When AuRbC2 [#123] (on the lattice of KAuC2) is calculated with LDA, the calculated lowest direct bandgap is 1.574 eV.
When rocksaline MoMgN2 (+3% biaxial strain in the (0001) plane, other dimensions held) is calculated with HSE12, the calculated lowest direct bandgap is 2.384 eV.
When ZrGeO4 [#141] is calculated with HSE06, the calculated lowest direct bandgap is 6.247 eV.
We ran HSE06 on Pb2BaF6 [#71] (at 2.5 GPa) and found that its calculated lowest direct bandgap is 6.291 eV.